Sr6CaZr(BO3)6 in R-3, Be on B's site
functional: HSE06 hybrid DFT
ε(+1/-1) − E_v: 1.50 eV
E_c − ε(+1/-1): 4.58 eV

CdSiP2 in I-42d, Cd_P
functional: DD-RSH-CAM
remark: further charges may be stable
acceptor ionization energy (0/-1): 1.55 eV
E_c − ε(0/-1): 0.49 eV

Ba2TiO4 in P21/c, N on O's site, site 4e at 0.28 0.01 0.57
functional: r2SCAN with HSE06 band edges
remark: further charges may be stable
ε(+3/+2) − E_v: 1.26 eV
E_c − ε(+3/+2): 4.48 eV
ε(+2/+1) − E_v: 1.64 eV
E_c − ε(+2/+1): 4.10 eV
ε(+1/0) − E_v: 2.21 eV
donor ionization energy (+1/0): 3.53 eV

HfAgKTe2Se in P21/m, F_Te, at (0.78, 0.25, 0.06) on a 2e lattice site
functional: r2SCAN+rVV10 with HSE06 band edges
ε(+1/-1) − E_v: 0.48 eV
E_c − ε(+1/-1): 0.15 eV